TiVZnGa (No. 216) by r2SCAN => enthalpy of formation 0.01 eV per atom